We ran DFT-PBEsol on MnAu9Ni2 (P4/mmm, tetragonal) (remark: another spin order may be lower) and found that its M_tot is 4.35 μB per formula unit.
When Ti5CrIr4 (P4/mmm, tetragonal) is calculated with DFT-r2SCAN, the M_tot is 0.00 μB per formula unit.
We ran r²SCAN+rVV10 on Tl2Ag2ZrSe4 (C2/m, monoclinic) and found that its M_tot is 0.00 μB per formula unit.
We ran r²SCAN+rVV10 on V3RhH (Amm2, orthorhombic) and found that its M_tot is 1.08 μB per formula unit.
When Hf4Ir7Si6 (Im-3m, cubic) is calculated with DFT-r2SCAN, the M_tot is 0.00 μB per formula unit.
When Y2MnCo2 (Cmce, orthorhombic) is calculated with DFT-r2SCAN, the M_tot is 5.5 μB per formula unit.
When K2CuIrCl6 (R-3, rhombohedral) is calculated with rev-vdW-DF2, the M_tot is 0.00 μB per formula unit.
We ran DFT-r2SCAN on RhIr4CuIn2B2 (P4/mbm, tetragonal) and found that its M_tot is 0.00 μB per formula unit.
We ran DFT-r2SCAN on Bi2Ge2Te5 (P3m1) and found that its M_tot is 0.00 μB per formula unit.
When Y2MnPt4As3 (P-4m2, tetragonal) is calculated with mBEEF (remark: another spin order may be lower), the M_tot is 4.56 μB per formula unit.
When UCu5Al7 (Imm2) is calculated with DFT-r2SCAN, the M_tot is 0.00 μB per formula unit.
We ran DFT-r2SCAN on LiCuU2O2Se2 (P-4m2, tetragonal) and found that its M_tot is 0.00 μB per formula unit.
We ran r²SCAN+rVV10 on AgCuSe (C2/m, monoclinic) and found that its M_tot is 0.00 μB per formula unit.
We ran DFT-PBE on Li9Al4 (C2/m, monoclinic) and found that its M_tot is 0.00 μB per formula unit.
We ran DFT-r2SCAN on Ti6S (Cmcm, orthorhombic) and found that its M_tot is 0.00 μB per formula unit.
We ran DFT-r2SCAN on CsCo2F7 (Pbam, orthorhombic) and found that its M_tot is 0.00 μB per formula unit.
We ran r²SCAN+rVV10 on Rb5Na2Ag8V5O20 (I-4, tetragonal) and found that its M_tot is 0.00 μB per formula unit.
We ran r²SCAN+D3(BJ) on HfVSe2Te2 (Cm, monoclinic) (remark: another spin order may be lower) and found that its M_tot is 1.34 μB per formula unit.
We ran DFT-r2SCAN on ScFe2Ge2 (Pbcm, orthorhombic) and found that its M_tot is 0.00 μB per formula unit.
We ran DFT-r2SCAN on UPd2Ge2 (I4/mmm, tetragonal) and found that its M_tot is 0.00 μB per formula unit.
We ran DFT-PBE on GaHf4Se4S4 (F-43m, cubic) and found that its M_tot is 0.00 μB per formula unit.
We ran DFT-HSE06 on Fe2PtNi4 (Imm2) (remark: another spin order may be lower) and found that its M_tot is 9.98 μB per formula unit.
When Ta12WO33 (C2, monoclinic) is calculated with r²SCAN+rVV10, the M_tot is 0.00 μB per formula unit.
When FeWO4 (P2/c, monoclinic) is calculated with DFT-r2SCAN, the M_tot is 4.00 μB per formula unit.
We ran TASK on MnFe3PtNi3 (P-4m2) and found that its M_tot is 0.33 μB per formula unit.
When NiTiCl6 (R3) is calculated with DFT-PBEsol (remark: another spin order may be lower), the M_tot is 2.0 μB per formula unit.
We ran optB86b-vdW on W10O29 (P2/m, monoclinic) and found that its M_tot is 0.00 μB per formula unit.
When Co5Pt6 (Immm) is calculated with TM (remark: another spin order may be lower), the M_tot is 11.86 μB per formula unit.
We ran DFT-r2SCAN on Sr3ZrF10 (Cmcm, orthorhombic) and found that its M_tot is 0.00 μB per formula unit.
We ran r²SCAN+U on MnVF5 (C2/c, monoclinic) and found that its M_tot is 7.0 μB per formula unit.
When Nb4CoGe (I422, tetragonal) is calculated with DFT-r2SCAN, the M_tot is 0.00 μB per formula unit.
We ran DFT-r2SCAN on WFeB (Pnma, orthorhombic) and found that its M_tot is 0.00 μB per formula unit.